DFT results

- Zr2Ni9Sn (space group P4/mmm): DFT-r2SCAN ratio of absorption cross-section to particle volume for a small sphere suspended in water at wavelengths of 400 to 700 nm 11 μm²/μm³, ratio of absorption cross-section to particle volume for a small sphere suspended in water at wavelengths of 700 to 1350 nm 2.4 μm²/μm³